[GW (G0W0 from r2SCAN)] Sr6YSc(BO3)6 (space group R-3): calculated Eg^dir = 8.10 eV, quasiparticle weight at the valence band maximum = 0.79, Z(CBM) = 0.81, calculated SOC-corrected band gap = 8.05 eV, calculated lowest direct energy gap with spin–orbit effects = 8.10 eV
[HSE06] Heusler Ru2TaGa (space group Fm-3m): calculated Eg^dir = 0.75 eV, calculated SOC-corrected band gap = 0.25 eV, calculated lowest direct energy gap with spin–orbit effects = 0.68 eV
[HSE06] K3Ce2VS6 (space group C2/m): calculated Eg^dir = 1.54 eV
[HSE06] K3V3O8 (space group P-3m1): calculated Eg^dir = 2.84 eV
[HSE06+D3] NaI (space group Fm-3m): calculated Eg^dir = 4.95 eV; vs measured: band gap = 5.86 eV
[HSE06] HgCrO4 (space group Cmcm): calculated Eg^dir = 2.74 eV, calculated SOC-corrected band gap = 2.70 eV
[r2SCAN+rVV10] CsScP2SeS6 (space group C2): calculated Eg^dir = 2.20 eV
[HSE06] olivine-type Cd2GeO4: calculated Eg^dir = 2.81 eV, calculated SOC-corrected band gap = 2.81 eV; vs measured: band gap = 3.15 eV (indirect)
[RPBE] Gd-211 (BaGd2CuO5): calculated Eg^dir = 0.97 eV
[HSE06] Bi2Sn2Se5 (space group P-3m1): calculated Eg^dir = 0.59 eV, calculated SOC-corrected band gap = 0.13 eV, calculated lowest direct energy gap with spin–orbit effects = 0.23 eV
[HSE06] CsKCuAs (space group P21/m): calculated Eg^dir = 1.44 eV, calculated SOC-corrected band gap = 1.43 eV
[HSE06] chloraluminite (AlCl3·6H2O): calculated Eg^dir = 6.66 eV, calculated SOC-corrected band gap = 6.65 eV
[HSE06] Ba3WO6 (space group R-3): calculated Eg^dir = 4.48 eV, calculated SOC-corrected band gap = 4.43 eV, calculated lowest direct energy gap with spin–orbit effects = 4.44 eV
[HSE06+D3] PbSiP2 (space group I-42d): calculated Eg^dir = 0.80 eV, theoretical density = 5.83 g/cm^3, decomposition energy ΔEd (compound minus competing phases) = 162 meV/atom
[HSE06] Sr3As4 (space group Fdd2): calculated Eg^dir = 1.40 eV, calculated SOC-corrected band gap = 1.12 eV
[HSE06] scottyite (BaCu2Si2O7): calculated Eg^dir = 4.23 eV
[HSE06] K2P2S6 (space group Immm): calculated Eg^dir = 2.65 eV, calculated SOC-corrected band gap = 2.63 eV
[HSE06] AgSeO3 (space group C2/m): calculated Eg^dir = 1.61 eV
[HSE06] Ba2NiUS5 (space group Cmc21): calculated Eg^dir = 1.78 eV
[HSE06] KLiPbS2 (space group C2/m): calculated Eg^dir = 2.57 eV, calculated SOC-corrected band gap = 2.38 eV, calculated lowest direct energy gap with spin–orbit effects = 2.43 eV
[HSE06] FePa6Cl15 (space group I4/mmm): calculated Eg^dir = 1.19 eV
[HSE06] FrRbBr2 (space group R-3m): calculated Eg^dir = 5.22 eV, calculated SOC-corrected band gap = 5.01 eV, calculated lowest direct energy gap with spin–orbit effects = 5.01 eV
[HSE06] Na3LaU2Se6 (space group C2/m): calculated Eg^dir = 0.91 eV
[r2SCAN+rVV10] Rb2GeBr2Cl4 (space group I4/mmm): calculated Eg^dir = 1.66 eV